{"formula": "Cu0.333Ni0.667Nb2O6", "sg": "Pbcn, orthorhombic", "case": "random substitutional alloy", "xc": "r²SCAN+U", "remark": "The cell didn't keep the structure that is given, since the atoms of one kind of site moved 0.08 Å together, so its values are those of a distorted form", "formation enthalpy [eV per atom]": -2.60}
{"formula": "Cu3Fe4V6O24", "sg": "P1", "xc": "r²SCAN+U", "formation enthalpy [eV per atom]": -1.93}
{"formula": "V2GaC", "sg": "P63/mmc", "xc": "DFT-r2SCAN", "formation enthalpy [eV per atom]": -0.59}
{"formula": "CuHgH2F6", "sg": "P21/c, monoclinic", "xc": "DFT-r2SCAN", "formation enthalpy [eV per atom]": -1.66}
{"formula": "K3GeSe3", "sg": "C2/m, monoclinic", "xc": "WC", "formation enthalpy [eV per atom]": -1.07}
{"formula": "Y3Ag2Ga", "sg": "P4/mmm, tetragonal", "xc": "DFT-r2SCAN", "formation enthalpy [eV per atom]": -0.44}
{"formula": "Fe4Ni5", "sg": "I4/mmm, tetragonal", "xc": "DFT-r2SCAN", "formation enthalpy [eV per atom]": -0.08}
{"formula": "chromous orthosilicate (Cr2SiO4)", "sg": "Fddd, orthorhombic", "xc": "BLYP", "formation enthalpy [eV per atom]": -2.09}
{"formula": "La2Cu4P3", "sg": "I-4m2, tetragonal", "xc": "DFT-HSE06", "formation enthalpy [eV per atom]": -0.79}
{"formula": "Pd7SnAs2", "sg": "I4/mmm, tetragonal", "xc": "DFT-r2SCAN", "formation enthalpy [eV per atom]": -0.43}
{"formula": "Rb2ZnP2Se6", "sg": "P-1, triclinic", "xc": "r²SCAN+rVV10", "formation enthalpy [eV per atom]": -0.76}
{"formula": "RuPt", "sg": "Pmma", "xc": "DFT (LDA)", "remark": "doubtful: it includes the strain energy of another functional's geometry", "formation enthalpy [eV per atom]": 0.11}